Task: estimate the r²SCAN+rVV10 result for monoclinic Ge2S3Sn [P21/m, monoclinic].
Answer: total magnetic moment 0.00 μB/formula unit

Q: What does HSE06 hybrid DFT give for orthorhombic AuBiO2 [Cmcm, orthorhombic]?
A: The net magnetic moment is 0.00 μB per formula unit.

Q: What does DFT (PBEsol) give for orthorhombic FeMnNi3Pt3 [Pmm2, orthorhombic] (remark: another spin order may be lower)?
A: The total magnetic moment is 9.68 μB per formula unit.

Q: What does r2SCAN meta-GGA give for rhombohedral Fe2Mn2Pd3 [R3m, rhombohedral] (remark: not the ground state)?
A: The magnetic moment is 14.59 μB per formula unit.

Task: estimate the DFT (PBEsol) result for FePdNi [Imm2].
Answer: total magnetic moment per formula unit 3.70 μB

Task: estimate the HSEsol result for rhombohedral GaGe3PS6 [R3m, rhombohedral].
Answer: total spin moment 0.00 μB/formula unit

Task: estimate the r2SCAN meta-GGA result for YCuTe2 [R3m].
Answer: total magnetic moment 0.00 μB per formula unit

Q: What does r2SCAN meta-GGA give for tetragonal ScSiTi [I4/mmm, tetragonal]?
A: The magnetic moment is 1.57 μB/formula unit.

Task: estimate the r2SCAN meta-GGA result for orthorhombic Mn2Rh [Cmcm, orthorhombic].
Answer: magnetic moment per formula unit 0.00 μB

Task: estimate the r2SCAN meta-GGA result for cubic Mn2Nb [Fd-3m, cubic].
Answer: magnetic moment per formula unit 0.00 μB

Task: estimate the DFT (PBEsol) result for MgVCo4Ga2 [P4/mmm] (remark: another spin order may be lower).
Answer: total magnetic moment per formula unit 0.92 μB

Q: What does r2SCAN meta-GGA give for CaCu5-type Cu5Y [P6/mmm, hexagonal]?
A: The total magnetic moment per formula unit is 0.00 μB.

Task: estimate the r2SCAN meta-GGA result for monoclinic CsInTe3Zr [P21/c, monoclinic].
Answer: magnetic moment per formula unit 0.00 μB

Task: estimate the r2SCAN meta-GGA result for monoclinic GdLa2O6Y [Pm, monoclinic].
Answer: net moment 0.00 μB/formula unit

Q: What does HSE06 hybrid DFT give for triclinic Li2LuO4Y [P-1, triclinic]?
A: The magnetic moment per formula unit is 0.00 μB.

Q: What does r2SCAN meta-GGA give for tetragonal GeNdTi [P4/nmm, tetragonal] (remark: 4f moments left out; the magnetic order is undecided)?
A: The magnetic moment per formula unit is 1.64 μB.